[r2SCAN+D4] 2H-cadmium(II) iodide (P-3m1, no. 164): total (electronic + ionic) dielectric constant = 9.9 [experimental value: CdI2 (phase not stated): static permittivity = 12.9 (in the basal plane, infrared reflectivity)]
[DFT-r2SCAN] orthorhombic AlHF4 (Cccm, no. 66): high-frequency dielectric constant = 1.87, wavenumber of the lowest optical phonon at the Γ point = -51 cm^-1, highest Γ-point phonon frequency including LO–TO splitting = 1890 cm^-1
[MACE-MPA-0 (machine-learned potential)] Co2NiAg (Pmm2): GH = 53.46 GPa, modulus of elasticity (Hill average) = 143.1 GPa, Voigt-Reuss-Hill Poisson ratio ν_VRH = 0.338, speed of sound (longitudinal, polycrystalline) = 4.873 km s⁻¹, aggregate shear-wave velocity VS = 2.409 km s⁻¹, elastic Debye temperature θD = 344.0 K
[r2SCAN+rVV10] monoclinic SnNa2Se3 (Cc, no. 9): wavenumber of the lowest optical phonon at the Γ point = 44 cm^-1, highest Γ-point phonon frequency including LO–TO splitting = 282 cm^-1
[r2SCAN+rVV10] TeBr2Cl2 (I-42m): ρ_calc = 3.77 g/cc, energy relative to competing phases = 6 meV/atom, cohesive energy (E_coh) = 2.21 eV per atom
[DFT-r2SCAN] cubic Ga6Ca4O13 (I-43m, no. 217): ρ_calc = 3.60 g/cc, energy relative to competing phases = 60 meV/atom, cohesive energy (E_coh) = 5.18 eV per atom
[DFT-PBEsol] rock-salt strontium monotelluride: single-crystal elastic constant C44 = 14.74 GPa, Voigt-Reuss-Hill Poisson ratio ν_VRH = 0.246, speed of sound (longitudinal, polycrystalline) = 3.620 km s⁻¹, aggregate shear-wave velocity VS = 2.100 km s⁻¹, elastic Debye temperature θD = 209.8 K
[DFT-PBE] orthorhombic PdHf (Cmcm, no. 63): K0 = 147 GPa